Computed values

BiCu₃S₂Te₂ (Cmm2) by PBEsol => unit-cell volume 354.8 Å³, number of formula units Z 2
N₂PRb (Fd-3m) by r2SCAN => unit-cell volume 419.3 Å³, number of atoms in the cell 32